LaHg2 in P6/mmm | r²SCAN | net magnetic moment μ 0.07 Bohr magnetons per atom
monoclinic CrMnSe4 in C2/m, No. 12 | rev-vdW-DF2 | net magnetic moment μ 0.86 Bohr magnetons per atom
TiV3O9 in C2/m | HSE (remark: the magnetic order is undecided) | net magnetic moment μ 0.08 Bohr magnetons per atom
3R-niobium(IV) selenide | r²SCAN+rVV10 | net magnetic moment μ 0.30 Bohr magnetons per atom
Zr6FeBi2 in P-62m | r²SCAN | net magnetic moment μ 0.00 Bohr magnetons per atom
monoclinic LiRh2O4 in P2/m, No. 10 | r²SCAN | net magnetic moment μ 0.00 Bohr magnetons per atom
triclinic BaVSe4 in P-1, No. 2 | r²SCAN | net magnetic moment μ 0.00 Bohr magnetons per atom
rhombohedral CuFe2IO6 in R3, No. 146, in the CuNi2IO6 lattice | HISS | net magnetic moment μ 1.00 Bohr magnetons per atom
orthorhombic Sr3Ni6As2P4 in Immm, No. 71 | r²SCAN | net magnetic moment μ 0.00 Bohr magnetons per atom
MnRhZn4 in Immm | r²SCAN | net magnetic moment μ 0.00 Bohr magnetons per atom
monoclinic Rb3La2NpS6 in C2/m, No. 12 | r²SCAN+rVV10 | net magnetic moment μ 0.00 Bohr magnetons per atom
tetragonal Cs2NbI4Cl2 in I4/mmm, No. 139 | r²SCAN+rVV10 | net magnetic moment μ 0.00 Bohr magnetons per atom
trigonal HgCrAsO6 in P312, No. 149 | r²SCAN+U | net magnetic moment μ 0.11 Bohr magnetons per atom
orthorhombic LaBCO (Ba2LaCu3O7) in Pmmm, No. 47 | r²SCAN | net magnetic moment μ 0.00 Bohr magnetons per atom
CsPt(SO4)2 in P-1 | r²SCAN | net magnetic moment μ 0.00 Bohr magnetons per atom
Ti3SeS5 in Pmn21 | r²SCAN+rVV10 | net magnetic moment μ 0.00 Bohr magnetons per atom
tetragonal VRh2Cu in P4/mmm, No. 123 | r²SCAN | net magnetic moment μ 0.07 Bohr magnetons per atom
T1-pentamolybdenum trisilicide | AM05 | net magnetic moment μ 0.00 Bohr magnetons per atom
PaVCl6 in C2/m | r²SCAN+U+rVV10 | net magnetic moment μ 0.50 Bohr magnetons per atom
Li2CaSnGeTe4 in Cm | r²SCANh | net magnetic moment μ 0.00 Bohr magnetons per atom
monoclinic EuAgW2O8 in C2/m, No. 12 | r²SCAN | net magnetic moment μ 0.50 Bohr magnetons per atom
antiperovskite Co3CuN | SOGGA11 | net magnetic moment μ 0.81 Bohr magnetons per atom
tetragonal TiMn5Ge2 in P-4m2, No. 115, under an applied pressure of 12 GPa | r²SCAN (remark: doubtful) | net magnetic moment μ 0.96 Bohr magnetons per atom
Chevrel-phase NpMo6Se8 in R-3, No. 148, (0001) biaxial strain, ε = +1.5% | HSE | net magnetic moment μ 0.20 Bohr magnetons per atom